Computed values

## monoclinic niobium titanium oxide (NbTi3O8) (C2/m)
GFN1-xTB (tight binding) results
unit cell volume (24 atoms): 226.7 Å³